{"formula": "Sr4Zn", "sg": "I4/mmm", "case": "+2.4% biaxial strain in the (100) plane", "xc": "hybrid DFT (HSE06)", "volume [Å³/atom]": 47.6}
{"formula": "hexagonal lithium peroxide", "sg": "P-6m2", "case": "neutral O vacancy, 48-atom cell, O-rich", "xc": "r²SCAN+D3(BJ)", "remark": "doubtful: the cell, or its vacuum, may be too small for this result", "formation energy [eV]": 0.25}
{"formula": "tetragonal YV2Ga4", "sg": "I4/mmm", "xc": "DFT (r2SCAN)", "average on-site plus induced spin moment μs per V [μB]": 1.64}
{"formula": "orthorhombic GdYS3", "sg": "Pnma", "xc": "DFT (r2SCAN)", "gadolinium electric field gradient (Vzz) [×10²¹ V/m²]": -9.59, "(Vxx − Vyy)/Vzz at the Gd site": 0.26, "unsigned quadrupole coupling constant (QCC) of Gd [MHz]": 295, "highest Gd NQR frequency [MHz]": 149, "yttrium electric field gradient (Vzz) [×10²¹ V/m²]": -3.58, "(Vxx − Vyy)/Vzz at the Y site": 0.61}